Q: What does r2SCAN+U give for tetragonal cobalt gallate (P4$_1$22)?
A: The cell volume (28 atoms) is 287.3 Å³.

Task: estimate the rev-vdW-DF2 result for TaW3 (Immm).
Answer: unit cell volume (8 atoms) 130.5 Å³

Q: What does HSE12s give for Y2CoPt3Si4 (P-4m2) (remark: doubtful)?
A: The unit cell volume (10 atoms) is 168.0 Å³.

Q: What does DFT (LDA) give for monoclinic PtMnTe$_4$ (P2/m) (remark: not the ground state; doubtful)?
A: The unit cell volume (6 atoms) is 140.6 Å³.

Task: estimate the PET-OMat-S (machine-learned potential) result for orthorhombic CaPdAs$_2$ (Cmcm).
Answer: unit cell volume (16 atoms) 339.2 Å³ and volume per atom 21.20 Å³

Task: estimate the PET-OMAD-S (machine-learned potential) result for orthorhombic Li$_2$PbSSe$_2$ (Cmc2$_1$).
Answer: volume of the unit cell (24 atoms) 596.7 Å³

Task: estimate the DFT-PBEsol result for NbSiC2 (P3m1).
Answer: unit-cell volume (Z = 2) 96.82 Å³

Task: estimate the DFT-r2SCAN result for monoclinic MgCd$_3$Se$_4$ (C2/m).
Answer: cell volume V 359.0 Å³ and number of atoms in the cell 16

Q: What does SevenNet-0 (machine-learned potential) give for trigonal NiPtPb$_2$ (P-3m1)?
A: The unit cell volume (Z = 1) is 85.04 Å³.

Task: estimate the PET-MAD-S 1.6 (machine-learned potential) result for rhombohedral Sc$_3$InN$_4$ (R-3m).
Answer: volume of the conventional unit cell (hexagonal axes, 24 atoms) 277.9 Å³ and volume per atom 11.58 Å³

Task: estimate the r2SCAN+rVV10 result for tetragonal MgB$_2$O(OH)$_6$ (P4$_2$/n).
Answer: volume of the unit cell 461.4 Å³ and number of formula units Z 4

Q: What does DFT-r2SCAN give for Ba6Zn2MnHfMo2O18 (Immm)?
A: The unit cell volume (Z = 2) is 800.4 Å³ and the volume per atom is 13.34 Å³.

Q: What does DFT (LDA) give for hexagonal cadmium telluride?
A: The unit-cell volume (Z = 2) is 134.3 Å³ and the volume per atom is 33.57 Å³.

Task: estimate the DFT-PBEsol result for orthorhombic NiRh$_2$Al$_5$ (Pmm2).
Answer: unit cell volume 110.7 Å³ and number of atoms in the cell 8

Q: What does DFT-PBE give for orthorhombic AuAsSn$_2$O$_6$ (Pmm2) (remark: doubtful)?
A: The unit cell volume (10 atoms) is 142.5 Å³.

Q: What does DFT-r2SCAN give for orthorhombic Sc$_2$MnFeSi$_2$ (Pmc2$_1$)?
A: The volume of the conventional unit cell is 192.4 Å³, the number of atoms in the cell is 12 and the volume per atom is 16.03 Å³.

Q: What does MACE-MPA-0 (machine-learned potential) give for tetragonal bismuth (P4/nmm)?
A: The unit cell volume is 69.57 Å³ and the number of atoms in the cell is 2.

Q: What does r2SCAN+rVV10 give for hexagonal Cs$_3$Te$_2$S (P-62m)?
A: The cell volume V (Z = 2) is 570.7 Å³ and the volume per atom is 47.56 Å³.

Q: What does SevenNet-l3i5 (machine-learned potential) give for monoclinic HfTi$_2$O$_6$ (C2)?
A: The unit cell volume (Z = 2) is 233.4 Å³ and the volume per atom is 12.96 Å³.

Task: estimate the DFT-PBEsol result for orthorhombic FeCoO$_4$ (Imm2).
Answer: cell volume 204.9 Å³ and number of atoms in the cell 24

Task: estimate the PET-OMAD-S (machine-learned potential) result for monoclinic Cd$_2$ZnSe$_3$ (Cm).
Answer: unit-cell volume 314.1 Å³ and number of atoms in the cell 12

Task: estimate the DFT-r2SCAN result for rhombohedral In$_4$Al$_4$SbAs$_7$ (R3m).
Answer: unit cell volume (hexagonal axes) 1265 Å³, number of atoms in the cell 48 and volume per atom 26.35 Å³

Q: What does MACE-MPA-0+D3(BJ) (machine-learned potential) give for orthorhombic LiO$_2$I (Cmcm)?
A: The unit cell volume is 263.9 Å³ and the number of formula units Z is 4.

Task: estimate the DFT-PBEsol result for Ni4PdAg3 (Fmmm).
Answer: cell volume 423.3 Å³ and number of atoms in the cell 32

Q: What does DFT-r2SCAN give for rhombohedral KLiTaNbO$_6$ (R3)?
A: The volume of the unit cell (hexagonal axes) is 371.1 Å³ and the number of formula units Z is 3.

Q: What does DFT-PBEsol give for monoclinic Al$_5$In$_3$P$_2$Bi$_2$Sb$_4$ (Cm)?
A: The cell volume (32 atoms) is 935.5 Å³.

Task: estimate the r2SCAN+rVV10 result for InF3·3H2O (Pc).
Answer: cell volume V 255.3 Å³ and number of formula units Z 2

Task: estimate the r2SCAN+rVV10 result for monoclinic C$_8$H$_{10}$O$_4$ (P2$_1$/c).
Answer: unit cell volume (Z = 2) 375.3 Å³

Q: What does DFT-PBEsol give for rhombohedral In$_2$NSb (R3m)?
A: The unit cell volume (hexagonal axes) is 525.5 Å³ and the number of atoms in the cell is 24.

Task: estimate the DFT-r2SCAN result for Pb2Ru2O7 (Ima2).
Answer: cell volume 571.1 Å³ and number of formula units Z 4

Task: estimate the DFT-r2SCAN result for monoclinic Zn$_5$SeS$_3$Te (Cm).
Answer: cell volume V 436.1 Å³ and number of atoms in the cell 20

Task: estimate the DFT-r2SCAN result for Ni30OsSi9 (I4/m).
Answer: cell volume V (80 atoms) 841.6 Å³